ZrGe₅P₈ (I4̄) was studied in GGA-PBEsol, where its cell volume equals 534.3 Å³ and its number of atoms in the cell equals 28.
Within optB88-vdW, ZrSeTe (P63mc) is found to have a cell volume (Z = 2) of 175.0 Å³.
AgAlSiTe₂Se₂ (C2) was studied in GGA-PBEsol, where its cell volume (14 atoms) equals 375.1 Å³.
PdNi₃Si₈ (Cmmm) was studied in PET-OMat-S (machine-learned potential), where its cell volume equals 337.4 Å³ and its number of formula units Z equals 2.
Sc2PdRh (P4/mmm) was studied in PET-OMAD-S (machine-learned potential), where its cell volume (4 atoms) equals 67.04 Å³.
Within DFT-LDA, β-HgS is found to have a cell volume of 197.5 Å³ and a number of formula units Z of 4.
Within r2SCAN meta-GGA, MoRe3B4 (P3m1) is found to have a cell volume of 86.16 Å³ and a number of formula units Z of 1.
MgMoTeO6 (P312) was studied in r2SCAN meta-GGA, where its cell volume (Z = 1) equals 106.6 Å³.
Pb₃Ge₅Se₂Te₆ (Cm) was studied in r2SCAN meta-GGA, where its cell volume equals 953.1 Å³ and its number of atoms in the cell equals 32.
Within vdW-DF, Rb₂Pb₂AsBi (P3m1) is found to have a cell volume (6 atoms) of 254.9 Å³ and a volume per atom of 42.48 Å³.
ScIrCo₄ (F4̄3m) was studied in SevenNet-l3i5 (machine-learned potential), where its cell volume (Z = 4) equals 312.5 Å³.
Within PET-OMat-S (machine-learned potential), WFe2Al (Fm-3m) (remark: not the ground state) is found to have a cell volume of 199.9 Å³, a number of formula units Z of 4 and a volume per atom of 12.49 Å³.
Within BEEF-vdW, BaCu3Si (R3m) is found to have a cell volume (hexagonal axes) of 304.6 Å³ and a number of atoms in the cell of 15.
Within rev-vdW-DF2, MnPS₃ (C2/m) is found to have a cell volume of 398.6 Å³ and a number of formula units Z of 4.
Ta₂Se (P4/nmm) was studied in r2SCAN meta-GGA, where its cell volume equals 117.1 Å³ and its number of atoms in the cell equals 6.
AlAgCu₂ (P3̄m1) was studied in WC, where its cell volume equals 54.93 Å³, its number of atoms in the cell equals 4 and its volume per atom equals 13.73 Å³.